Computed values

- manganese cobalt antimonide (MnCoSb) [Fm-3m]: DFT (r2SCAN) lattice vibrational entropy at 50 K 7.2 J/(mol K), lattice vibrational entropy at 100 K 28.8 J/(mol K), lattice vibrational entropy at 200 K 67.5 J/(mol K), lattice vibrational entropy at 298 K 94.5 J/(mol K), lattice vibrational entropy at 600 K 144.9 J/(mol K), lattice vibrational entropy at 1000 K 182.7 J/(mol K)
- KCa(NH2)3 [P21/c]: DFT (r2SCAN) lattice vibrational entropy at 50 K 20 J/(mol K), lattice vibrational entropy at 100 K 57 J/(mol K), lattice vibrational entropy at 200 K 131 J/(mol K), lattice vibrational entropy at 298 K 191 J/(mol K), lattice vibrational entropy at 600 K 319 J/(mol K), lattice vibrational entropy at 1000 K 426 J/(mol K)
- CaIn2TiO6 [R3]: DFT (r2SCAN) lattice vibrational entropy at 50 K 11 J/(mol K), lattice vibrational entropy at 100 K 45 J/(mol K), lattice vibrational entropy at 200 K 125 J/(mol K), lattice vibrational entropy at 298 K 196 J/(mol K), lattice vibrational entropy at 600 K 348 J/(mol K), lattice vibrational entropy at 1000 K 470 J/(mol K)
- zinc indium aluminum selenide (ZnInAlSe4) [I-4]: r2SCAN+rVV10 lattice vibrational entropy at 50 K 35.7 J/(mol K), lattice vibrational entropy at 100 K 94.5 J/(mol K), lattice vibrational entropy at 200 K 186.2 J/(mol K), lattice vibrational entropy at 298 K 249.2 J/(mol K), lattice vibrational entropy at 600 K 366.8 J/(mol K), lattice vibrational entropy at 1000 K 455.0 J/(mol K)
- rubidium lithium lead oxide (Rb2Li14Pb3O14) [Immm]: DFT (r2SCAN) lattice vibrational entropy at 50 K 50 J/(mol K), lattice vibrational entropy at 100 K 152 J/(mol K), lattice vibrational entropy at 200 K 393 J/(mol K), lattice vibrational entropy at 298 K 617 J/(mol K), lattice vibrational entropy at 600 K 1109 J/(mol K), lattice vibrational entropy at 1000 K 1511 J/(mol K)
- strontium cobalt rhenium oxide (Sr2CoReO6) [R-3]: r2SCAN+U lattice vibrational entropy at 50 K 22 J/(mol K), lattice vibrational entropy at 100 K 72 J/(mol K), lattice vibrational entropy at 200 K 169 J/(mol K), lattice vibrational entropy at 298 K 245 J/(mol K), lattice vibrational entropy at 600 K 401 J/(mol K), lattice vibrational entropy at 1000 K 524 J/(mol K)
- SrBr2·H2O [Pnma]: DFT (r2SCAN) lattice vibrational entropy at 50 K 30.0 J/(mol K), lattice vibrational entropy at 100 K 74.4 J/(mol K), lattice vibrational entropy at 200 K 138.6 J/(mol K), lattice vibrational entropy at 298 K 181.8 J/(mol K), lattice vibrational entropy at 600 K 264.6 J/(mol K), lattice vibrational entropy at 1000 K 330.0 J/(mol K); vs expt.: standard entropy 180 J/(mol K) for SrBr2(H2O)1 (298 K)
- bismuth aluminum chromium oxide (BiAlCrO6) [P42nm]: DFT (r2SCAN) lattice vibrational entropy at 50 K 6.3 J/(mol K), lattice vibrational entropy at 100 K 27.9 J/(mol K), lattice vibrational entropy at 200 K 87.3 J/(mol K), lattice vibrational entropy at 298 K 144.9 J/(mol K), lattice vibrational entropy at 600 K 276.3 J/(mol K), lattice vibrational entropy at 1000 K 384.3 J/(mol K)
- Sr2CaBiN [P4/mmm]: r2SCAN+rVV10 lattice vibrational entropy at 50 K 28.0 J/(mol K), lattice vibrational entropy at 100 K 74.0 J/(mol K), lattice vibrational entropy at 200 K 141.5 J/(mol K), lattice vibrational entropy at 298 K 186.5 J/(mol K), lattice vibrational entropy at 600 K 271.0 J/(mol K), lattice vibrational entropy at 1000 K 334.0 J/(mol K)
- terbium scandium germanide (TbScGe) [I4/mmm]: DFT (r2SCAN) lattice vibrational entropy at 50 K 12.6 J/(mol K), lattice vibrational entropy at 100 K 40.8 J/(mol K), lattice vibrational entropy at 200 K 84.0 J/(mol K), lattice vibrational entropy at 298 K 111.9 J/(mol K), lattice vibrational entropy at 600 K 163.2 J/(mol K), lattice vibrational entropy at 1000 K 201.0 J/(mol K)
- barium yttrium nickel oxide (BaY2NiO5) [Immm]: r2SCAN+U lattice vibrational entropy at 50 K 16.2 J/(mol K), lattice vibrational entropy at 100 K 58.5 J/(mol K), lattice vibrational entropy at 200 K 144.9 J/(mol K), lattice vibrational entropy at 298 K 214.2 J/(mol K), lattice vibrational entropy at 600 K 355.5 J/(mol K), lattice vibrational entropy at 1000 K 467.1 J/(mol K)
- lithium propanoate (C3H5LiO2) [P21/c]: r2SCAN+rVV10 lattice vibrational entropy at 50 K 14 J/(mol K), lattice vibrational entropy at 100 K 41 J/(mol K), lattice vibrational entropy at 200 K 87 J/(mol K), lattice vibrational entropy at 298 K 126 J/(mol K), lattice vibrational entropy at 600 K 226 J/(mol K), lattice vibrational entropy at 1000 K 324 J/(mol K)
- Sr2SiSe2S2 [P21/m]: r2SCAN+rVV10 lattice vibrational entropy at 50 K 35.0 J/(mol K), lattice vibrational entropy at 100 K 93.8 J/(mol K), lattice vibrational entropy at 200 K 182.7 J/(mol K), lattice vibrational entropy at 298 K 243.6 J/(mol K), lattice vibrational entropy at 600 K 359.1 J/(mol K), lattice vibrational entropy at 1000 K 446.6 J/(mol K)
- iron cobalt germanide (Fe2Co3Ge) [P-3m1]: DFT (r2SCAN) lattice vibrational entropy at 50 K 5.4 J/(mol K), lattice vibrational entropy at 100 K 34.8 J/(mol K), lattice vibrational entropy at 200 K 103.2 J/(mol K), lattice vibrational entropy at 298 K 155.4 J/(mol K), lattice vibrational entropy at 600 K 254.4 J/(mol K), lattice vibrational entropy at 1000 K 330.0 J/(mol K)
- Ba3Ca2Si2N6 [C2/c]: DFT (r2SCAN) lattice vibrational entropy at 50 K 30 J/(mol K), lattice vibrational entropy at 100 K 91 J/(mol K), lattice vibrational entropy at 200 K 204 J/(mol K), lattice vibrational entropy at 298 K 295 J/(mol K), lattice vibrational entropy at 600 K 489 J/(mol K), lattice vibrational entropy at 1000 K 646 J/(mol K)
- europium trihydroxide (Eu(OH)3) [P63/m]: DFT (r2SCAN) (remark: Force constants that were fitted to randomly displaced supercells do give a clearly imaginary mode, which these waves may have missed) lattice vibrational entropy at 50 K 9.1 J/(mol K), lattice vibrational entropy at 100 K 29.4 J/(mol K), lattice vibrational entropy at 200 K 75.6 J/(mol K), lattice vibrational entropy at 298 K 116.2 J/(mol K), lattice vibrational entropy at 600 K 205.1 J/(mol K), lattice vibrational entropy at 1000 K 278.6 J/(mol K); vs expt.: standard entropy 119.9 J/(mol K) (298 K)
- YAg2 [I4/mmm]: DFT (r2SCAN) lattice vibrational entropy at 50 K 21.0 J/(mol K), lattice vibrational entropy at 100 K 56.1 J/(mol K), lattice vibrational entropy at 200 K 102.3 J/(mol K), lattice vibrational entropy at 298 K 131.1 J/(mol K), lattice vibrational entropy at 600 K 182.7 J/(mol K), lattice vibrational entropy at 1000 K 220.8 J/(mol K)
- Ni3(AsO4)2 [Cmce]: r2SCAN+U lattice vibrational entropy at 50 K 8 J/(mol K), lattice vibrational entropy at 100 K 43 J/(mol K), lattice vibrational entropy at 200 K 135 J/(mol K), lattice vibrational entropy at 298 K 220 J/(mol K), lattice vibrational entropy at 600 K 408 J/(mol K), lattice vibrational entropy at 1000 K 564 J/(mol K)
- rubidium neodymium tetraphosphate (RbNdP4O12) [C2/c]: DFT (r2SCAN) lattice vibrational entropy at 50 K 34 J/(mol K), lattice vibrational entropy at 100 K 101 J/(mol K), lattice vibrational entropy at 200 K 225 J/(mol K), lattice vibrational entropy at 298 K 328 J/(mol K), lattice vibrational entropy at 600 K 565 J/(mol K), lattice vibrational entropy at 1000 K 772 J/(mol K)
- Ca2TiSn2O8 [C2/m]: DFT (r2SCAN) lattice vibrational entropy at 50 K 13 J/(mol K), lattice vibrational entropy at 100 K 55 J/(mol K), lattice vibrational entropy at 200 K 153 J/(mol K), lattice vibrational entropy at 298 K 243 J/(mol K), lattice vibrational entropy at 600 K 439 J/(mol K), lattice vibrational entropy at 1000 K 598 J/(mol K)
- TaW3 intermetallic [Cmcm]: DFT (r2SCAN) lattice vibrational entropy at 50 K 8.4 J/(mol K), lattice vibrational entropy at 100 K 39.2 J/(mol K), lattice vibrational entropy at 200 K 93.2 J/(mol K), lattice vibrational entropy at 298 K 130.0 J/(mol K), lattice vibrational entropy at 600 K 198.0 J/(mol K), lattice vibrational entropy at 1000 K 248.4 J/(mol K)
- chalcopyrite CdSnSb2: r2SCAN+rVV10 lattice vibrational entropy at 50 K 36.8 J/(mol K), lattice vibrational entropy at 100 K 80.8 J/(mol K), lattice vibrational entropy at 200 K 140.8 J/(mol K), lattice vibrational entropy at 298 K 178.8 J/(mol K), lattice vibrational entropy at 600 K 247.6 J/(mol K), lattice vibrational entropy at 1000 K 298.4 J/(mol K)
- potassium phosphide (K2P3) [Fmmm]: r2SCAN+rVV10 lattice vibrational entropy at 50 K 22.0 J/(mol K), lattice vibrational entropy at 100 K 63.5 J/(mol K), lattice vibrational entropy at 200 K 126.0 J/(mol K), lattice vibrational entropy at 298 K 169.5 J/(mol K), lattice vibrational entropy at 600 K 252.0 J/(mol K), lattice vibrational entropy at 1000 K 314.5 J/(mol K)
- potassium sodium indium chloride (K2NaInCl6) [P21/c]: r2SCAN+rVV10 lattice vibrational entropy at 50 K 57 J/(mol K), lattice vibrational entropy at 100 K 152 J/(mol K), lattice vibrational entropy at 200 K 293 J/(mol K), lattice vibrational entropy at 298 K 386 J/(mol K), lattice vibrational entropy at 600 K 556 J/(mol K), lattice vibrational entropy at 1000 K 682 J/(mol K)
- strontium gold sulfide (SrAu2S2) [I41/amd]: r2SCAN+rVV10 lattice vibrational entropy at 50 K 47.5 J/(mol K), lattice vibrational entropy at 100 K 96.5 J/(mol K), lattice vibrational entropy at 200 K 164.5 J/(mol K), lattice vibrational entropy at 298 K 209.5 J/(mol K), lattice vibrational entropy at 600 K 293.5 J/(mol K), lattice vibrational entropy at 1000 K 356.5 J/(mol K)
- BaYAgSe3 [Cmcm]: r2SCAN+rVV10 lattice vibrational entropy at 50 K 39.0 J/(mol K), lattice vibrational entropy at 100 K 103.8 J/(mol K), lattice vibrational entropy at 200 K 194.4 J/(mol K), lattice vibrational entropy at 298 K 250.8 J/(mol K), lattice vibrational entropy at 600 K 354.0 J/(mol K), lattice vibrational entropy at 1000 K 430.2 J/(mol K)
- YBCO (Ba2YCu3O7): DFT (r2SCAN) lattice vibrational entropy at 50 K 23 J/(mol K), lattice vibrational entropy at 100 K 87 J/(mol K), lattice vibrational entropy at 200 K 217 J/(mol K), lattice vibrational entropy at 298 K 320 J/(mol K), lattice vibrational entropy at 600 K 526 J/(mol K), lattice vibrational entropy at 1000 K 688 J/(mol K)
- yttrium aluminum vanadium oxide (Y2AlVO6) [P21/c]: r2SCAN+U lattice vibrational entropy at 50 K 6 J/(mol K), lattice vibrational entropy at 100 K 31 J/(mol K), lattice vibrational entropy at 200 K 101 J/(mol K), lattice vibrational entropy at 298 K 167 J/(mol K), lattice vibrational entropy at 600 K 315 J/(mol K), lattice vibrational entropy at 1000 K 437 J/(mol K)
- CaAu2O4 [I41/a]: DFT (r2SCAN) lattice vibrational entropy at 50 K 11.9 J/(mol K), lattice vibrational entropy at 100 K 41.3 J/(mol K), lattice vibrational entropy at 200 K 100.1 J/(mol K), lattice vibrational entropy at 298 K 149.8 J/(mol K), lattice vibrational entropy at 600 K 255.5 J/(mol K), lattice vibrational entropy at 1000 K 340.9 J/(mol K)
- Sn4TeS3 [Pm]: r2SCAN+rVV10 lattice vibrational entropy at 50 K 61.6 J/(mol K), lattice vibrational entropy at 100 K 142.4 J/(mol K), lattice vibrational entropy at 200 K 257.6 J/(mol K), lattice vibrational entropy at 298 K 332.0 J/(mol K), lattice vibrational entropy at 600 K 468.0 J/(mol K), lattice vibrational entropy at 1000 K 569.6 J/(mol K)
- lithium niobium oxide (LiNb2O5) [Cmcm]: DFT (r2SCAN) lattice vibrational entropy at 50 K 7.2 J/(mol K), lattice vibrational entropy at 100 K 31.2 J/(mol K), lattice vibrational entropy at 200 K 92.8 J/(mol K), lattice vibrational entropy at 298 K 147.2 J/(mol K), lattice vibrational entropy at 600 K 266.4 J/(mol K), lattice vibrational entropy at 1000 K 364.0 J/(mol K)
- Mg2Cd2Te3Se [C2]: r2SCAN+rVV10 lattice vibrational entropy at 50 K 64.8 J/(mol K), lattice vibrational entropy at 100 K 144.0 J/(mol K), lattice vibrational entropy at 200 K 257.6 J/(mol K), lattice vibrational entropy at 298 K 331.2 J/(mol K), lattice vibrational entropy at 600 K 467.2 J/(mol K), lattice vibrational entropy at 1000 K 568.8 J/(mol K)